DFT results

Formula	Space group	Functional	Result
monoclinic ordered Sn0.25Si0.25Ge0.5	No. 6	r2SCAN+SOC	volume of the conventional unit cell (8 atoms) 199.9 Å³; volume per atom 24.98 Å³
orthorhombic Ta2RuPt	No. 65	SevenNet-0 (machine-learned potential)	volume of the conventional unit cell (16 atoms) 261.7 Å³
tetragonal KNaEuTaO5	No. 129	r²SCAN	volume of the conventional unit cell 265.3 Å³; number of atoms in the cell 18
Cu3Au-type Ni3Pt	-	GGA-PBE	volume of the conventional unit cell 49.08 Å³; number of atoms in the cell 4; volume per atom 12.27 Å³
tetragonal Ti2Nb	No. 139	BEEF-vdW	volume of the conventional unit cell 104.6 Å³; number of formula units Z 2; volume per atom 17.43 Å³
monoclinic CuZn2O3	No. 6	r²SCAN	volume of the conventional unit cell 135.8 Å³; number of formula units Z 2
rock-salt indium arsenide	-	GGA-PBEsol	volume of the conventional unit cell 180.6 Å³; number of atoms in the cell 8; volume per atom 22.58 Å³
CuHg2InSe4	Cm	HSE06+D3	volume of the conventional unit cell 413.3 Å³; number of atoms in the cell 16
marcasite-type ruthenium diantimonide	-	r2SCAN+D4	volume of the conventional unit cell 127.7 Å³; number of atoms in the cell 6
Rb2Li4PSb	Pmm2	PET-MAD-S 1.6 (machine-learned potential)	volume of the conventional unit cell 212.1 Å³; number of formula units Z 1
monoclinic In2Al4As3PSb2	No. 5	r²SCAN	volume of the conventional unit cell (Z = 2) 628.3 Å³
orthorhombic Na3Zn2O4	No. 58	r2SCAN+rVV10	volume of the conventional unit cell 218.2 Å³; number of atoms in the cell 18
BaHI	P4/nmm	GGA-PBE	volume of the conventional unit cell (6 atoms) 181.4 Å³; volume per atom 30.23 Å³
Tl2AuNbO4	C2/m	r2SCAN+rVV10	volume of the conventional unit cell (Z = 4) 720.3 Å³; volume per atom 22.51 Å³
monoclinic Ba6SbB3S12	No. 14	GGA-PBE	volume of the conventional unit cell (Z = 4) 2321 Å³
antifluorite dicalcium stannide	-	r²SCAN	volume of the conventional unit cell 429.4 Å³; number of atoms in the cell 12